Computed values

- tetragonal ZrPd7Ga2 intermetallic (space group I4/mmm): r²SCAN mean Bader effective charge Q_B of Zr 1.82 e, mean Bader effective charge Q_B of Pd -0.44 e, mean Bader effective charge Q_B of Ga 0.62 e
- HoPtBi (space group F-43m), holes: r²SCAN + SOC (remark: The undoped crystal's own electrons and holes change the coefficient by 10 μV/K or more up to 10¹⁹ per cm³ at 300 K, up to 10²⁰ at 600 K and up to 10²⁰ at 900 K, and the second set's often at heavier doping and lower temperature too. Those values, of which some even have their sign reversed, hang on the overlap, and on giving electrons and holes the same relaxation time. In the DFT code and without spin-orbit coupling, HSE06 gives these bands no gap) absolute Seebeck coefficient S(T = 600 K) at doping level N = 1e+18 cm⁻³ -60 μV K⁻¹, absolute Seebeck coefficient S(T = 600 K) at doping level N = 1e+19 cm⁻³ -48 μV K⁻¹, absolute Seebeck coefficient S(T = 600 K) at doping level N = 1e+20 cm⁻³ 56 μV K⁻¹
- Sr2MgPaS5 (space group Cmc21): r²SCAN shifted to the HSE06 gap computed absorption threshold measured from the band-gap energy 0.16 eV, photon energy hν at the 10 per micron onset of direct absorption 4.51 eV, 589 nm absorption coefficient due to k-conserving transitions 0.69 per μm, η_max of an ideal 0.5 μm thick solar cell (direct transitions only) 13.9 %
- tetragonal La3TiN4F (space group I4/mcm): r²SCAN heat of formation -2.06 eV/atom
- C14H9CuNO5 (space group P21), (100) surface, ending in H (out of C3H3) over H (out of CH), 2 C (out of C3H2), H, CH2 (out of C3H2), N, C, C (out of CH), C3H2 (out of C3H3) and C: r²SCAN+rVV10 cleavage energy per unit area 28.4 meV/Å^2, occupied surface-state level above the bulk VBM 0.12 eV, directionally averaged tensile surface stress 0.3 N/m
- GaAsSb (Sb fraction 0.875)–InAlAs (In fraction 0.1875) heterointerface, (001) orientation, at the in-plane lattice constant of InP: HSE06 + SOC CBM of In0.1875Al0.8125As relative to GaAs0.125Sb0.875 -0.053 eV, VBM of GaAs0.125Sb0.875 relative to In0.1875Al0.8125As 1.147 eV, computed energy gap of GaAs0.125Sb0.875 0.659 eV, computed energy gap of In0.1875Al0.8125As 1.753 eV
- monoclinic CuAlTeS (space group Cc): r²SCAN density of states effective mass for electrons 0.36 mₑ, CB effective density of states at 300 K 5.5e+18 per cm³, energy difference between the first and second conduction bands 0.00 eV, hole mass 0.59 mₑ, m_dh* 0.77 mₑ, N_V (300 K) 1.7e+19 per cm³
- Na2Ca2F7 (space group P-4m2): r²SCAN energy above hull (E_hull) 62 meV atom⁻¹, energy of cohesion 4.46 eV/atom, ρ 2.86 g/cc
- rhombohedral Ag2CuBrCl3 (space group R-3m): r²SCAN local magnetic moment on Cu 0.37 μB, local magnetic moment on Br 0.12 μB, local magnetic moment on Cl 0.08 μB
- orthorhombic Ba4Sb2SiSe11 (space group Cmc21): r²SCAN+rVV10 Bader volume averaged over Ba sites 27.5 Å³, Bader volume averaged over Sb sites 24.7 Å³, Bader volume averaged over Si sites 8.0 Å³, Bader volume averaged over Se sites 33.0 Å³
- antifluorite Ir2P (100)/monoclinic Ba2ZnO3 (001) junction: r²SCAN+rVV10 shortest interfacial contact distance 2.12 Å, interface dipole Δ 2.77 eV
- cubic LiPdPt6 intermetallic (space group Fm-3m): r²SCAN mean Bader effective charge Q_B of Li 0.87 e, mean Bader effective charge Q_B of Pd 0.18 e, mean Bader effective charge Q_B of Pt -0.18 e
- tetragonal yttrium magnesium iridium boride (Y2MgIr5B2) (space group P4/mbm): r²SCAN ratio of absorption cross-section to particle volume for a small sphere suspended in water at wavelengths of 400 to 700 nm 14 μm²/μm³, ratio of absorption cross-section to particle volume for a small sphere suspended in water at wavelengths of 700 to 1350 nm 5.0 μm²/μm³
- Pt in place of Ti at the interface of C49-TiSi2(021) on Si(110), 0.6×10¹⁴ per cm²: r²SCAN (remark: another sort of site lies lower; a nearly equal site gives another shift; an idealized interface; this method failed its lab check) Δφ_Bn, doped minus clean interface -0.01 eV
- NaSrTeI (space group R3m), on the lattice of NaCaTeI: HSE06+BSE binding energy E_b of the lowest-energy direct exciton 0.551 eV, energy of the lowest optically active exciton 3.158 eV, n_BSE(589 nm) 2.427
- CaBiO2F (space group P21/m): r²SCAN energy above hull (E_hull) 51 meV atom⁻¹, energy of cohesion 4.72 eV/atom, ρ 5.92 g/cc, spin-orbit-corrected formation energy per atom -2.458 eV/atom
- orthorhombic Ti5Rh6Al intermetallic (space group Immm): r²SCAN ρ 8.44 g/cc
- tetragonal actinium vanadium oxide (AcVO4) (space group I41/a): HSE06 computed E_g 4.88 eV
- cubic MnFe intermetallic (space group Pm-3m): GGA-PBEsol heat of formation 0.08 eV/atom
- hexagonal Nb5N6 (10-10)/cubic LaSb (100) junction: r²SCAN+rVV10 ideal work of separation (W_sep) 2.28 J m-2, shortest interfacial contact distance 2.57 Å, contact potential difference Φ(Nb5N6) − Φ(LaSb) -0.29 eV
- rhombohedral Mn2Te2Se (space group R-3m): r²SCAN+rVV10 elastic stiffness constant C11 81.9 GPa, elastic stiffness constant C12 30.4 GPa, elastic stiffness constant C13 22.6 GPa, elastic stiffness constant C33 34.1 GPa, elastic stiffness constant C44 9.8 GPa, elastic stiffness constant C14 -4.1 GPa
- tetragonal SrGeO4H2 (space group I-42d), conduction electrons: HSE06 + SOC maximum PF/τ at 300 K 2.7 ×10¹⁰ W/(m K² s), maximum PF/τ at 600 K 7.5 ×10¹⁰ W/(m K² s), maximum PF/τ at 900 K 14 ×10¹⁰ W/(m K² s)
- monoclinic Zn2TeO5 (space group C2/c): r²SCAN shifted to the HSE06 gap RI (long-wavelength limit) 1.96, optical permittivity ε_opt 3.83, n at 589 nm 2.00, Δn (long-wavelength limit) 0.049, birefringence at a wavelength of 589 nm 0.046, Abbe number 30
- CuBe2GaSe4 (space group I-42m): r²SCAN Se rms vibrational amplitude per axis at 0 K 4.0 pm, Se rms vibrational amplitude per axis at 300 K 8.2 pm
- monoclinic Cu2Al9 intermetallic (space group P21/c): MN12-SX DOS near E_F (about ±0.4 eV) 0.289 states/eV per atom
- HgNp2Cl7 (space group Cmmm): r²SCAN+rVV10 nearest-neighbour bond length d(Np–Cl) 2.72 Å, nearest-neighbour bond length d(Hg–Cl) 3.67 Å
- a-Ta0.63Hf0.37O2.31: r²SCAN+rVV10 (remark: a learned potential made the glass) mean Born effective charge (BEC) on hafnium atoms 5.24 e, mean Born effective charge (BEC) on oxygen atoms -2.47 e, mean Born effective charge (BEC) on tantalum atoms 5.98 e
- tetragonal lithium platinum chloride (Li2PtCl4) (space group P4/mmm): r²SCAN shifted to the HSE06 gap refractive index at 589 nm (E ⊥ c) 1.97, refractive index along the c axis at 589 nm 1.81
- orthorhombic Ca3Ag3Al8 intermetallic (space group Immm): r²SCAN N(E_F) 0.26 per eV per atom
- NdVO4 (space group I41/amd), (100) surface: band alignment (HSE06, as a correction to r²SCAN+rVV10) (remark: 4f levels left out) HSE06 barrier height min(Φ_e, Φ_h) from TiO2 (rutile) 0.20 eV, hole barrier Φ_h from rutile TiO2 at the HSE06 level 0.20 eV, HSE06 conduction band offset at the most stable surface relative to rutile TiO2 0.94 eV
- tetragonal La2HfN2Se2 (space group I4/mmm): r²SCAN + SOC (remark: The undoped crystal's own electrons and holes change the coefficient by 10 μV/K or more up to 10¹⁸ per cm³ at 900 K, and the second set's often at heavier doping and lower temperature too. Those values hang on the gap, and on giving electrons and holes the same relaxation time. r2SCAN usually makes a gap too narrow. HSE06 gives these bands a gap of 1.59 eV) Seebeck tensor component S_aa at 600 K without doping -130 μV K⁻¹, Seebeck tensor component S_aa at 900 K without doping -72 μV K⁻¹, intrinsic Seebeck coefficient along the c axis at 600 K 695 μV K⁻¹, intrinsic Seebeck coefficient along the c axis at 900 K 94 μV K⁻¹
- monoclinic V2Ni6Ir intermetallic (space group C2/m): r²SCAN N(E_F) 0.97 per eV per atom